Computed values

r2SCAN+rVV10 run on C15H13N3O2 in Pc, #7 finished: average volume per atom = 9.6 A^3/atom